First-principles data

## CrMn$_3$Ge (space group Cm)
r²SCAN results
formation energy: -0.1 eV atom⁻¹

## BeSe$_8$ (space group P1), near pair
rev-vdW-DF2 results
pair association energy (negative favors association): -0.710 eV